Computed values

At the HISS level, TiTa2N in P4/nmm shows a volume of the conventional unit cell (8 atoms) of 112.3 Å³ and a volume per atom of 14.04 Å³.